First-principles data

r2SCAN+U run on hexagonal MnO [P63/mmc] finished: unit cell volume (Z = 4) = 88.08 Å³
r2SCAN+rVV10 run on rhombohedral La2SbSe [R-3m] finished: unit cell volume (hexagonal axes) = 376.8 Å³, number of formula units Z = 3
r2SCAN run on A15 Nb3Si finished: unit cell volume (Z = 2) = 132.3 Å³
PBEsol run on orthorhombic Fe2PdPt3Ni2 [Cmmm] finished: unit cell volume = 209.8 Å³, number of atoms in the cell = 16, volume per atom = 13.11 Å³
PBEsol run on monoclinic Hg2Zn3Se2S2Te [Pm] finished: unit cell volume = 494.1 Å³, number of formula units Z = 2, volume per atom = 24.71 Å³
r2SCAN run on orthorhombic Na2PdAs2 [Cmcm] finished: unit cell volume = 455.8 Å³, number of atoms in the cell = 20, volume per atom = 22.79 Å³
r2SCAN+SOC run on orthorhombic Mo3GeSi5 [Imm2] finished: unit cell volume (Z = 2) = 245.5 Å³, volume per atom = 13.64 Å³
r2SCAN run on orthorhombic YAl3S6 [Ibam] finished: unit cell volume (40 atoms) = 985.6 Å³
r2SCAN+SOC run on monoclinic Sr2Au2InGa5 [C2] finished: unit cell volume = 435.6 Å³, number of formula units Z = 2
r2SCAN+rVV10 run on orthorhombic TiAuP [Pnma] finished: unit cell volume = 193.6 Å³, number of atoms in the cell = 12, volume per atom = 16.13 Å³
r2SCAN+rVV10 run on SiP2O7 [P63/m] finished: unit cell volume (20 atoms) = 228.4 Å³
PBEsol run on W2MoSi [Ama2] finished: unit cell volume (Z = 4) = 233.4 Å³
r2SCAN+rVV10 run on rhombohedral MgHgTe2 [R3m] finished: unit cell volume (hexagonal axes) = 408.5 Å³, number of formula units Z = 3
MACE-MPA-0+D3(BJ) (machine-learned potential) run on monoclinic WMoSe3Te [C2/m] finished: unit cell volume = 518.4 Å³, number of atoms in the cell = 24
r2SCAN run on rhombohedral RbS3Cl [R3m] finished: unit cell volume (hexagonal axes) = 464.7 Å³, number of formula units Z = 3
r2SCAN run on tetragonal Pt12CuZn3 [P4/mmm] finished: unit cell volume = 235.0 Å³, number of formula units Z = 1, volume per atom = 14.69 Å³